Calculated properties

compound; space group; method; result
MgAl2SiF12; R-3; r2SCAN; "cell volume (hexagonal axes) 518.9 Å³; number of formula units Z 3"
NbOTe; P4/nmm; r2SCAN+rVV10; "cell volume 112.0 Å³; number of formula units Z 2"
tetragonal Sn2SrCaSe6; P4/mmm; r2SCAN; "cell volume 291.3 Å³; number of atoms in the cell 10; volume per atom 29.13 Å³"
AgRhF6; P-1; r2SCAN+rVV10; "cell volume (Z = 1) 103.4 Å³; volume per atom 12.92 Å³"
orthorhombic stannous tungstate; Pmmn; r2SCAN; "cell volume 226.9 Å³; number of atoms in the cell 12; volume per atom 18.91 Å³"
trigonal zirconium(IV) sulfide; P-3m1; LDA; "cell volume 62.73 Å³; number of formula units Z 1"
BiScO4; P2/c; HSE06+D3; "cell volume 146.4 Å³; number of atoms in the cell 12"
VCl3; R-3; r2SCAN+D4; cell volume (hexagonal axes, 24 atoms) 563.3 Å³
trigonal In2Rh3Mg; P-3m1; r2SCAN+D3(BJ)-ATM; cell volume (Z = 1) 94.39 Å³
tetragonal Nb13Ba4RbO22; I4mm; r2SCAN; "cell volume 1099 Å³; number of atoms in the cell 80"
hexagonal ZrCu2MgO4; P-6m2; rigid-ion Morse (force field); cell volume (8 atoms) 92.89 Å³
monoclinic Ta2S5; C2/m; r2SCAN+rVV10; cell volume (28 atoms) 602.6 Å³